formula, theory, ΔE relative to Cmmm [meV/atom]
B2 WMo, PET-OMAD-S (machine-learned potential), -3.06